Computed values

crystal	symmetry	system	measured	functional	remark	result
orthorhombic MoCaKF5	Pmmm	-	-	HSE06	-	formation energy -2.90 eV per atom
tetragonal ZrNaRbF6	P4/nmm	-	-	HSE06	-	theoretical band gap 9.16 eV
Rb3KAs2O5	Cm	-	-	r2SCAN	-	density 3.79 g/cm³; energy above competing phases 33 meV/atom; cohesive energy 3.79 eV/atom
orthorhombic IrMgF7	Imma	-	-	r2SCAN	-	density 4.32 g/cm³; energy above competing phases 9 meV/atom; cohesive energy 4.04 eV/atom
monoclinic lanthanum nickel manganite (La2NiMnO6)	P21/c	-	La2NiMnO6 (double perovskite): Curie-Weiss temperature = 274 K (ceramic, Curie-Weiss fit)	r²SCAN+U fit to orders	-	magnon bandwidth by the fit to orders 169 meV; Curie-Weiss temperature by the fit to orders 350 K
rhombohedral ordered In0.5Al0.5N	R-3m	-	-	PBEsol	-	volume 10.4 Å³ per atom
monoclinic calcium bromide iodide (CaIBr)	P21/c	temperature: 300	-	Boltzmann equation in PET-MAD, on a structure that the potential relaxed and DFT didn't	-	share of the lattice thermal conductivity that is tunnelling between modes at 300 K by the Boltzmann equation in a learned potential 18 %; share of the heat-carrying phonons' scattering that is by four-phonon collisions at 300 K by the Boltzmann equation in a learned potential 7 %; free path beyond which half of the heat is carried at 300 K by the Boltzmann equation in a learned potential 12.7 nm
GeWO4	P2/c	-	-	r²SCAN+D4	-	density 6.46 g/cm³
tetragonal MnNiI	P4/nmm	-	-	r²SCAN+rVV10	-	largest atomic moment 4.02 μB; magnetisation 0.00 T; size of the spin polarisation at Fermi level 0.0 %; lead of parallel spins over the best other order -63 meV per magnetic atom
tetragonal thorium nitride iodide (ThNI)	P4/nmm	-	-	r²SCAN+rVV10	-	exfoliation energy 17.2 meV/Å²
orthorhombic antimony tetroxide (SbO2)	Pmmn	-	SbO2 (cervantite, Pna21): density = 6.641 g/cm³ (X-ray density); SbO2 (phase not stated): cohesive energy = 4.1853 eV per atom (0 K)	PBE	-	density 5.02 g/cm³; energy above competing phases 132 meV/atom; cohesive energy 4.16 eV/atom
NiGaSi2	P3m1	-	-	r²SCAN+rVV10	-	density 4.98 g/cm³; energy above competing phases 45 meV/atom; cohesive energy 4.64 eV/atom; states at Fermi level 0.23 per eV per atom
orthorhombic RhLa2N3	Immm	-	-	r²SCAN+rVV10	-	energy above competing phases -72 meV/atom; states at Fermi level 0.37 per eV per atom
tetragonal In3PtSr	I4mm	-	-	r2SCAN	-	volume 25.7 Å³ per atom
monoclinic ZrHf2S2Se4	Cm	sheet, 1 layer thick	-	rVV10	-	cleavage energy 0.37 J/m²
(210) half-Heusler RhZrSb surface	-	-	-	r²SCAN+rVV10	may be polar	surface energy 2.11 J/m²